Simulation summary

crystal; space group; method; direction-averaged hole mass [mₑ]; mh* along the lightest direction [mₑ]; hole effective mass in the heaviest direction [mₑ]; valence-band DOS effective mass [mₑ]; energy separation between the highest and second-highest valence bands at the VBM k-point [eV]; minimum splitting between the top two valence bands near the VBM [eV]
tetragonal MgCdGe2P4; I-4, tetragonal; a calculation of effective masses (r²SCAN on HSE06's structure, without spin-orbit coupling); 0.51; 0.40; 0.58; 0.55; 0.16; 0.10